First-principles data

## LaCO3F in P-62m, no. 189
OFR2 results
unit cell volume: 219.7 Å³
number of formula units Z: 3

## Al3PAsSb in P3m1, no. 156
DFT-PBEsol results
unit cell volume (Z = 1): 144.3 Å³

## Mg2Si in Fm-3m
revTPSS results
unit cell volume: 254.8 Å³
number of formula units Z: 4

## SrPt2SiGe in I4mm
DFT-HSE06 results
unit cell volume: 192.4 Å³
number of atoms in the cell: 10

## NbWB2 in Amm2, no. 38
DFT (LDA) results
unit cell volume: 84.09 Å³
number of formula units Z: 2
volume per atom: 10.51 Å³

## Y2Cu4Zn3Al in P-4m2
DFT-r2SCAN results
unit cell volume: 167.4 Å³
number of formula units Z: 1

## In4Sb3P in Cm, no. 8
DFT-HSE06 results
unit cell volume: 518.6 Å³
number of formula units Z: 2

## Y3Pd2Zn in P4/mmm, no. 123
PET-OMat-S (machine-learned potential) results
unit cell volume: 132.8 Å³
number of formula units Z: 1

## Mo3Mn3B8 in Pmm2, no. 25
DFT-PBE results
unit cell volume: 123.8 Å³
number of formula units Z: 1

## NiMg3 in Pm-3m
DFT (LDA) results
unit cell volume (Z = 1): 65.72 Å³
volume per atom: 16.43 Å³

## Ti3WAl2 in P-3m1
DFT-r2SCAN results
unit cell volume (6 atoms): 95.64 Å³

## CSi3 in P3m1
DFT-r2SCAN results
unit cell volume (Z = 3): 177.0 Å³

## marcasite-type FeSe2
DFT-PBE results
unit cell volume (Z = 2): 99.84 Å³

## Ra2SeF2 in I4/mmm
DFT-PBEsol results
unit cell volume: 256.0 Å³
number of formula units Z: 2

## K2Cu3SiF12 in Pn-3m, no. 224
r²SCAN+rVV10 results
unit cell volume: 467.3 Å³
number of atoms in the cell: 36

## InAuPtSn in P3m1
DFT-r2SCAN results
unit cell volume (4 atoms): 85.41 Å³

## TiCrCl6 in C2, no. 5
rev-vdW-DF2 results
unit cell volume: 369.5 Å³
number of formula units Z: 2

## BiIn2 in Fm-3m
DFT (LDA) results
unit cell volume: 391.1 Å³
number of formula units Z: 4

## Ba2HgTaO6 in Fm-3m, no. 225
DFT-r2SCAN results
unit cell volume (40 atoms): 599.6 Å³

## Ag2HgI4 in I-42m, no. 121
SevenNet-l3i5 (machine-learned potential) results
unit cell volume (Z = 2): 570.6 Å³
volume per atom: 40.75 Å³

## Cu2InBTe2Se2 in P1, no. 1
DFT-r2SCAN results
unit cell volume (8 atoms): 185.0 Å³

## Ti4C2O in C2/m, no. 12
r²SCAN+D3(BJ) results
unit cell volume (14 atoms): 156.0 Å³

## Ca24Mg7PtO32 in C2/m, no. 12
PBE0 results
unit cell volume (Z = 2): 1633 Å³

## Ba3Zn2Ga3 in C2/m, no. 12
DFT-r2SCAN results
unit cell volume: 478.9 Å³
number of atoms in the cell: 16
volume per atom: 29.93 Å³

## MnPt2Co in I4/mmm, no. 139
DFT-PBEsol results
remark: not the ground state
unit cell volume: 106.6 Å³
number of formula units Z: 2

## Be2Ge in Fm-3m, no. 225
rMS-RPBEl results
unit cell volume (Z = 4): 156.6 Å³

## Hg2Pb5S4Se3 in R3m, no. 160
DFT-r2SCAN results
unit cell volume (hexagonal axes, Z = 3): 1099 Å³
volume per atom: 26.17 Å³

## LiCu2Al4 in R-3m, no. 166
DFT-r2SCAN results
unit cell volume (hexagonal axes, 21 atoms): 299.9 Å³

## TlPF6 in R-3m
DFT (LDA) results
unit cell volume (hexagonal axes, Z = 3): 319.4 Å³
volume per atom: 13.31 Å³

## CsLi3(N3)4 in P-4, no. 81
DFT-r2SCAN results
unit cell volume: 277.4 Å³
number of formula units Z: 1

## PaInPb2 in P4/mmm, no. 123
DFT-r2SCAN results
unit cell volume (Z = 1): 107.3 Å³

## FeGe2 in P4/mmm, no. 123
MACE-MPA-0 (machine-learned potential) results
unit cell volume: 43.45 Å³
number of formula units Z: 1